Calculated properties

SevenNet-l3i5 (machine-learned potential) gives Lu5PSe4 (I4/mmm) a unit cell volume (Z = 2) of 444.5 Å³.